DFT results

La2Pd3Cu2 (space group Cmcm) was studied in r2SCAN, where its imaginary dielectric function ε_2 (interband only) at 0.5 eV equals 59, its imaginary dielectric function ε_2 (interband only) at 0.75 eV equals 51, its imaginary dielectric function ε_2 (interband only) at 1 eV equals 36, its imaginary dielectric function ε_2 (interband only) at 1.25 eV equals 21, its imaginary dielectric function ε_2 (interband only) at 1.5 eV equals 19 and its imaginary dielectric function ε_2 (interband only) at 2 eV equals 15.

The (001) surface of Sr(N3)2 (space group No. 70) (outermost layer a half layer of N, subsurface Sr) was studied in r2SCAN, where its displacement of surface nitrogen atoms away from the middle of the slab equals 0.05 Å.

Holes in the valence band of WH (space group No. 194) was studied in r2SCAN with spin–orbit coupling (remark: The undoped crystal's own electrons and holes change the coefficient by 10 μV/K or more up to 10²¹ per cm³ at 300 K, up to 10²¹ at 600 K and up to 10²¹ at 900 K, and the second set's often at heavier doping and lower temperature too. Those values hang on the overlap, and on giving electrons and holes the same relaxation time. r2SCAN can close a real gap), where its largest ratio of power factor to scattering time at room temperature equals 0.41 ×10¹⁰ W/(m K² s), its largest ratio of power factor to scattering time at 600 K equals 0.77 ×10¹⁰ W/(m K² s) and its largest ratio of power factor to scattering time at 900 K equals 1.1 ×10¹⁰ W/(m K² s).

TaFeNi2 (space group P4/mmm) was studied in PBEsol, where its density of electronic states g(E) within roughly 0.4 eV on either side of the Fermi level equals 0.776 states/eV per atom, its spin polarization around the Fermi energy equals -49.96 %, its largest atomic spin magnetic moment equals 0.848 μ_B, its MCA energy (positive for easy-axis anisotropy) equals 0.006 meV/atom, its MCA energy density (+ easy axis, − easy plane) equals 0.085 MJ/m³ and its element-resolved orbital moment for the most magnetic element equals 0.039 μ_B.

Within HSE06, Bi2CdO2Se2 (space group P42/nmc) is found to have a computed direct band gap of 2.08 eV, a computed band gap with SOC of 1.45 eV and a computed min. direct gap (incl. SOC) of 1.64 eV.

Ba4SiP (space group No. 123) was studied in LDA, where its formation energy from the elements equals -0.63 eV/atom.

Within r2SCAN, the (321) surface of PtBe (space group No. 198) is found to have a surface energy of 1.92 J m-2.

MgNi2RuC (space group No. 123) was studied in r2SCAN (remark: metallic, and in good metals electrons carry most of the heat), where its B/G equals 1.99, its compressional wave velocity equals 6.85 km s⁻¹, its shear sound velocity equals 3.76 km s⁻¹, its average sound speed v_avg equals 4.19 km s⁻¹, its T_D equals 552 K and its minimum lattice thermal conductivity κ_min equals 1.6 W/m·K.

Within PBEsol, Al5PAs3Sb (space group No. 160) is found to have a volume per atom of 23.5 Å³ per atom.

Within r2SCAN+rVV10, Ba3Sb2F (space group No. 63) is found to have an optical dielectric constant (real part, 633 nm) of 8.1 and an imaginary part of the dielectric function at 633 nm of 2.9.

Within HSEsol, the (10-10) surface of In5Sn (space group R32) (8.2 Å film) (remark: doubtful: it includes the strain energy of another functional's geometry) is found to have a surface energy of 0.46 J m-2.

CaIr2SiAs (space group No. 129) was studied in r2SCAN, where its 4p orbital population per As atom (occupied states) equals 3.6 and its centroid of the occupied As 4p PDOS (E_F = 0) equals -4.84 eV.